DFT results

| Crystal | Space group | Method | Mean Bader basin volume (Rh) [Å³] | Mean Bader basin volume (Al) [Å³] |
|---|---|---|---|---|
| tetragonal Rh<sub>4</sub>Al | I4/m, No. 87 | DFT-r2SCAN | 15.7 | 5.6 |